Computed values

TiPd₃Zn₂ in P4/mmm; r2SCAN+D3(BJ)-ATM; unit cell volume (Z = 1) 85.81 Å³